According to r2SCAN, Ba$_{2}$ScO$_{4}$ (No. 139) has a net magnetization of 0.1 μ_B/atom.
According to WC, CrRh$_{4}$ (No. 87) (+0.5% uniaxial strain along [100]) has a net magnetization of 0.3 μ_B/atom.
According to r2SCAN, YAu$_{2}$ (No. 139) has a net magnetization of 0.0 μ_B/atom.
According to PBEsol, CoRh$_{2}$Au (No. 119) has a net magnetization of 0.7 μ_B/atom.
At the r2SCAN level, ScMn$_{4}$Ge$_{6}$ (No. 121) shows a net magnetization of 0.0 μ_B/atom.
According to r2SCAN, SbAs (P63mc) has a net magnetization of 0.0 μ_B/atom.
At the HSE06 level, Ra2TiSnO6 (Fm-3m) shows a net magnetization of 0.0 μ_B/atom.
At the r2SCAN+rVV10 level, K$_{2}$BaNpSe$_{4}$ (No. 10) shows a net magnetization of 0.4 μ_B/atom.
According to r2SCAN+U+rVV10, NaCaCrCl6 (P-31c) has a net magnetization of 0.3 μ_B/atom.
According to HSE06, MnCu$_{3}$Te$_{4}$ (No. 111) (on the lattice of MnFe3Te4) has a net magnetization of 0.3 μ_B/atom.
According to r2SCAN+U, Na$_{2}$VCl$_{4}$ (No. 65) has a net magnetization of 0.0 μ_B/atom.
At the PBEsol+SOC level, K2FeNiCl6 (C2) shows a net magnetization of 0.6 μ_B/atom.